DFT results

According to r2SCAN, hexagonal ZrIrSn (P6̄2m) has a total magnetic moment of 0.00 μB/formula unit. At the r²SCAN+rVV10 level, cubic Gd₃Au₃Bi₄ (I4̄3d) shows a magnetic moment of 0.00 μB per formula unit. According to r²SCAN+U, rhombohedral MgMn₂SnO₆ (R3) has a magnetic moment per formula unit of 8.0 μB. At the r2SCAN level, tetragonal CoNi₂Pt (I4̄m2) shows a magnetic moment of 3.87 μB/formula unit. According to r²SCAN+rVV10, monoclinic FeRuCo₁₆ (C2/m) (remark: another spin order may be lower) has a net magnetic moment of 33.81 μB per formula unit. At the optPBE-vdW level, triclinic V₃Mn₂ReCo₃Pt₃ (P1̄) (remark: doubtful; another spin order may be lower) shows a total spin moment of 3.17 μB per formula unit. According to r²SCAN+U, Cu3Sc2AlO6 (P63/mcm) has a total magnetic moment of 0.00 μB/formula unit. According to LDA+U, rhombohedral Mn₂ZrSnO₆ (R3) has a magnetic moment of 0.00 μB per formula unit. According to r2SCAN, cubic ScIrGa₃ (Pm3̄m) has a total spin moment of 0.00 μB/formula unit. At the r2SCAN level, cubic Fe₅Co₃ (Im3̄m) shows a total magnetic moment per formula unit of 19.03 μB. According to r²SCAN+rVV10, monoclinic KNbTe₂ (Cm) has a net moment of 0.00 μB/formula unit. According to PBE0, rhombohedral NaOH (R3m) has a net magnetic moment of 0.00 μB per formula unit. At the r²SCAN+rVV10 level, hexagonal FeGa₂Al₆ (P6̄2m) shows a total spin moment per formula unit of 0.33 μB. According to r2SCAN, orthorhombic NaBaCo₂F₇ (Imma) has a net magnetic moment of 0.02 μB/formula unit. At the r2SCAN level, tetragonal Au₃Be₄ (I4/mmm) shows a total magnetic moment per formula unit of 0.00 μB. According to r2SCAN, rhombohedral Sc₃HfTiN₅ (R3m) has a total spin moment of 0.00 μB/formula unit.